LuScV2O8 (space group No. 82) by DFT (r2SCAN) (remark: doubtful) -> conduction-band effective mass 2.88 m_0
Cd5MgS4Se2 (space group No. 25) by WC -> conduction-band effective mass 0.12 m_0
GeRuS (space group No. 31) by DFT (r2SCAN) -> conduction-band effective mass 1.50 m_0
HfSn4Se10 (space group No. 164), +0.5% biaxial strain in the (0001) plane by rev-vdW-DF2 -> conduction-band effective mass 0.38 m_0
Pb5S2SeTe2 (space group No. 107), +2.4% biaxial strain in the (110) plane, other dimensions held by BLYP -> conduction-band effective mass 1.46 m_0
VO(PO4) (space group P4/n) by r2SCAN+rVV10 -> conduction-band effective mass 3.10 m_0
C6H6O4 (space group No. 4), at 1 GPa by optB88-vdW -> conduction-band effective mass 2.19 m_0
Zr4S3OH4Br4 (space group No. 160) by r2SCAN+D3(BJ) -> conduction-band effective mass 1.70 m_0
Rb2BiNpTe4 (space group P2/m) by r2SCAN+rVV10 -> conduction-band effective mass 0.31 m_0
KInO2 (space group No. 33) by r2SCAN+rVV10 -> conduction-band effective mass 0.37 m_0
BaZn3Sn4O12 (space group No. 204) by DFT (r2SCAN) -> conduction-band effective mass 0.24 m_0
AgF (space group P63/mcm) by DFT (r2SCAN) -> conduction-band effective mass 0.86 m_0
Au2CdAt4 (space group No. 121) by r2SCAN+rVV10 -> conduction-band effective mass 0.07 m_0
MgCd2Zn3Te6 (space group No. 8), -2.25% biaxial strain in the (010) plane by DFT (PBEsol) -> conduction-band effective mass 0.10 m_0
NaFeO6I (space group No. 149) by DFT (r2SCAN) (remark: doubtful) -> conduction-band effective mass 4.12 m_0
Rb2K3S3 (space group No. 87) by r2SCAN+rVV10 -> conduction-band effective mass 0.76 m_0
Bi6O7Cl3F (space group No. 62) by DFT (r2SCAN) -> conduction-band effective mass 0.84 m_0
K2MgWO2(PO4)2 (space group No. 92) by DFT (r2SCAN) -> conduction-band effective mass 16.00 m_0
FeScO3 (space group No. 194) by r2SCAN+U -> conduction-band effective mass 2.90 m_0
NbVO5 (space group No. 129), +2% uniaxial strain along [001] by DFT (PBEsol) (remark: doubtful) -> conduction-band effective mass 0.93 m_0
CsFeScTe3 (space group No. 11) by r2SCAN+rVV10 -> conduction-band effective mass 5.10 m_0
CuHF3 (space group No. 14) by DFT (r2SCAN) -> conduction-band effective mass 26.00 m_0
VOF2 (space group No. 1) by r2SCAN+U -> conduction-band effective mass 13.00 m_0
Rb2HoTmS4 (space group No. 10) by r2SCAN+rVV10 -> conduction-band effective mass 0.53 m_0
C20H18F4N2NiO6 (space group P-1) by r2SCAN+rVV10 -> conduction-band effective mass 4.80 m_0
MgAgI3 (space group No. 148) by DFT (r2SCAN) -> conduction-band effective mass 0.29 m_0
CrTa2O5N (space group Pc) by r2SCAN+U -> conduction-band effective mass 1.40 m_0
AlSiP (space group R3m) by DFT (r2SCAN) -> conduction-band effective mass 0.35 m_0
CaYCuTe3 (space group Cmcm) by r2SCAN+rVV10 -> conduction-band effective mass 0.61 m_0
Cs2IF (space group No. 129) by r2SCAN+rVV10 -> conduction-band effective mass 0.41 m_0
CaMgSe2 (space group No. 63) by r2SCAN+rVV10 -> conduction-band effective mass 0.47 m_0
AgMnInTe3 (space group Cm) by r2SCAN+rVV10 -> conduction-band effective mass 0.24 m_0